Q: What does r2SCAN give for Ba2(C3O3N3)(OCN) (P-1) (at 300 K)?
A: The frequency below which heat is carried in 100 nm grains (50%) is 42 cm-1.

Task: estimate the r2SCAN result for calcium hydrogen difluoride (Fddd, no. 70) (at 300 K).
Answer: frequency below which heat is carried in 100 nm grains (50%) 93 cm-1 and frequency below which heat is carried in 100 nm grains (90%) 235 cm-1

Task: estimate the r2SCAN+rVV10 result for ordered BaTe₀.₅Se₂.₅ (Cm, no. 8) (at 300 K).
Answer: frequency below which heat is carried in 100 nm grains (50%) 35 cm-1 and frequency below which heat is carried in 100 nm grains (90%) 77 cm-1

Q: What does r2SCAN+U give for murdochite-type Mg₆MnO₈ (at 600 K)?
A: The frequency below which heat is carried in 100 nm grains (50%) is 152 cm-1 and the frequency below which heat is carried in 100 nm grains (90%) is 460 cm-1.

Q: What does r2SCAN+rVV10 give for Ba₂GaAsO (P2₁/m, no. 11) (at 300 K)?
A: The frequency below which heat is carried in 100 nm grains (50%) is 49 cm-1 and the frequency below which heat is carried in 100 nm grains (90%) is 124 cm-1.

Q: What does r2SCAN give for FeAl2Se3S (P1) (at 600 K)?
A: The frequency below which heat is carried in 100 nm grains (50%) is 49 cm-1 and the frequency below which heat is carried in 100 nm grains (90%) is 107 cm-1.

Q: What does r2SCAN+U give for MgFeTi₄O₁₀ (Amm2, no. 38) (at 600 K)?
A: The frequency below which heat is carried in 100 nm grains (50%) is 88 cm-1 and the frequency below which heat is carried in 100 nm grains (90%) is 377 cm-1.

Q: What does r2SCAN+rVV10 give for Cs₆AlSb₃ (P2₁/m, no. 11) (at 300 K)?
A: The frequency below which heat is carried in 100 nm grains (50%) is 22 cm-1 and the frequency below which heat is carried in 100 nm grains (90%) is 63 cm-1.

Task: estimate the r2SCAN+U result for AgNiFeF₆ (P3̄1c, no. 163) (at 300 K).
Answer: frequency below which heat is carried in 100 nm grains (50%) 54 cm-1 and frequency below which heat is carried in 100 nm grains (90%) 216 cm-1

Q: What does r2SCAN+rVV10 give for ordered BaTe₀.₇₅S₀.₂₅ (Pmmm, no. 47) (at 300 K)?
A: The frequency below which heat is carried in 100 nm grains (50%) is 56 cm-1 and the frequency below which heat is carried in 100 nm grains (90%) is 93 cm-1.

Q: What does r2SCAN give for Ba3Hf2TiO9 (P-3m1) (at 600 K)?
A: The frequency below which heat is carried in 100 nm grains (50%) is 98 cm-1 and the frequency below which heat is carried in 100 nm grains (90%) is 291 cm-1.

Task: estimate the r2SCAN+rVV10 result for Ba3Se2S (C2/c) (at 300 K).
Answer: frequency below which heat is carried in 100 nm grains (50%) 54 cm-1 and frequency below which heat is carried in 100 nm grains (90%) 94 cm-1

Task: estimate the r2SCAN+rVV10 result for LaZnSbS (R3̄m, no. 166) (at 300 K).
Answer: frequency below which heat is carried in 100 nm grains (50%) 48 cm-1 and frequency below which heat is carried in 100 nm grains (90%) 110 cm-1

Q: What does r2SCAN+rVV10 give for SrCuSb (P6₃/mmc, no. 194) (at 300 K)?
A: The frequency below which heat is carried in 100 nm grains (50%) is 68 cm-1 and the frequency below which heat is carried in 100 nm grains (90%) is 128 cm-1.

Q: What does r2SCAN give for ordered Mg₀.₅Zn₀.₅S (Cm, no. 8) (at 600 K)?
A: The frequency below which heat is carried in 100 nm grains (50%) is 67 cm-1 and the frequency below which heat is carried in 100 nm grains (90%) is 147 cm-1.

Task: estimate the r2SCAN result for LaHfTaO₆ (P3̄1c, no. 163) (at 600 K).
Answer: frequency below which heat is carried in 100 nm grains (50%) 56 cm-1 and frequency below which heat is carried in 100 nm grains (90%) 225 cm-1